DFT results

Task: estimate the r²SCAN+rVV10 result for La5GeS4 (I4/m).
Answer: modulus of rigidity 44.0 GPa, modulus of elasticity in tension 112 GPa, Poisson ratio 0.27, density ρ 5.64 g/cm³, K 79.6 GPa and universal anisotropy index A^U 1.6

Q: What does DFT-r2SCAN give for a chemically disordered alloy of Mg2Si0.486Sn0.514 (Fm-3m)?
A: The ΔH_f is -0.22 eV atom⁻¹.